DFT results

orthorhombic Zr3Cu2Zn4 (Cccm) was studied in DFT-r2SCAN, where its bulk resistivity times mean free path along the axis where the product is largest equals 19.5 ×10⁻¹⁶ Ω m² and its transport spin polarisation equals -5 %.
Within HSE06 + SOC, holes in ZnCl2 (I-42d) is found to have a thermopower at 600 K for a doping level of 1e+18 cm⁻³ of 770 μV K⁻¹, a thermopower at 600 K for a doping level of 1e+19 cm⁻³ of 572 μV K⁻¹, a thermopower at 600 K for a doping level of 1e+20 cm⁻³ of 376 μV K⁻¹ and a thermopower at 600 K for a doping level of 1e+21 cm⁻³ of 193 μV K⁻¹.
Within DFT-PBEsol, tetragonal Gd2MoO6 (I-42m) (under 16 GPa) is found to have a (V − V0)/V0 of -9.666 %.
Within r2SCAN+rVV10, rhombohedral Tl2InSbCl6 (R3) is found to have an effective mass of holes in the a–b plane of 1.4 m_0 and a hole effective mass along c of 1.7 m_0.
rhombohedral Sn2PBr (R-3m) was studied in r2SCAN+rVV10, where its formation energy from the elements equals -0.25 eV per atom.
Ga2TeSe2 (I41md) was studied in r2SCAN+rVV10, where its selenium electric field gradient (Vzz) equals -10.1 ×10²¹ V/m² and its ηQ(Se) equals 0.06.
triclinic C8H23AgN2O5 (P-1) was studied in r2SCAN+rVV10, where its electron m* at 6° relative to the a axis equals 1.6 m_0, its electron effective mass me* (16° off the b-axis) equals 4.9 m_0 and its me* (⊥ ab) equals 40 m_0.
Within B3LYP, monoclinic KInS2 (C2/c) is found to have a computed energy band gap of 3.28 eV.
Within DFT-r2SCAN, Ti4GaC2P (P-6m2) is found to have an electronic DOS at the Fermi energy of 0.50 per eV per atom.
Fluorine incorporated on the oxygen sublattice (F_O) in orthorhombic SrLaGa3O7 (Cmm2) (4d site at (0.15, 0, 0.81)) was studied in r2SCAN with HSE06 band edges, where its number of singly occupied orbitals in the +1 charge state equals 0.00, its number of singly occupied orbitals in the 0 charge state equals 1 and its number of singly occupied orbitals in the -1 charge state equals 0.00.
Within DFT-r2SCAN, cubic Li3Pd(110) (Fm-3m) (Li3Pd-terminated, with Li3Pd beneath) is found to have a surface energy γ of 0.70 J/m2.
tetragonal TaVSi (P4/nmm) was studied in DFT-HSE06 (remark: doubtful: it includes the strain energy of another functional's geometry), where its formation energy from the elements equals -0.73 eV per atom.
monoclinic Ba3TaO6 (C2/m) was studied in DFT-r2SCAN, where its computed energy band gap equals 0.00 eV.
Within DFT-PBEsol, cubic Y2CuAu (Fm-3m) is found to have a lowest ω_opt(Γ) (< 0 if imaginary) of 60.86 cm⁻¹.
Within DFT-HSE06, C20H19F (P-1) is found to have a computed minimum direct band gap of 3.88 eV and a computed band gap including spin-orbit coupling of 3.87 eV.
Within DFT-r2SCAN, Dy2OS2 (Pnma) (at 600 K) is found to have a κph ∥ a of 1.2 W/mK, a b-axis lattice thermal conductivity of 3.5 W/mK and a LTC along the c-axis of 1.9 W/mK.
tetragonal Ba2ZrTiN4 (P4mm) was studied in DFT-r2SCAN (remark: signs depend on the cell's orientation), where its frequency-doubling coefficient d33 equals -20.7 pm/V and its frequency-doubling coefficient d31 equals -18.9 pm/V.
Within r2SCAN+rVV10, rhombohedral BaSrCuSi (R3m) is found to have a cohesion energy of 3.61 eV per atom and a density ρ of 3.95 g/cm³.
Within r2SCAN+rVV10, tetragonal Sr4AlP4 (P42/nmc) is found to have a K0 of 52 GPa.
monoclinic BYF (BaY2F8) (C2/m) was studied in DFT-HSE06, where its computed minimum direct band gap equals 9.58 eV and its computed band gap including spin-orbit coupling equals 9.50 eV.
Within r2SCAN shifted to the HSE06 gap, Dy2CF2 (P-3m1) is found to have a refractive index n (λ → ∞) of 2.50, an electronic part of the relative permittivity (εel) of 6.23, a real part of the complex refractive index at 589 nm of 3.21, a long-wavelength refractive-index anisotropy of 0.257, a Δn(589 nm) of 0.952 and an energy at which direct absorption first reaches 1 per micrometre of 2.05 eV.
tetragonal La2Cu2O5 (P42/m) was studied in DFT-r2SCAN, where its electron effective mass mn* (density of states) equals 7.5 m_0, its effective density of states in the conduction band at 300 K equals 5.1e+20 cm⁻³, its separation between the lowest conduction band and the next one of the same spin equals 0.10 eV, its hole eff. mass equals 16 m_0, its hole DOS mass mdh equals 12 m_0 and its Nv at 300 K equals 1.1e+21 cm⁻³.
tetragonal Cd2GeSiN4 (I-4) was studied in optB88-vdW, where its effective mass of electrons equals 0.18 m_0.
Within DFT-r2SCAN, VFe6Al (P4/mmm) is found to have a volume of 12.1 Å³ per atom.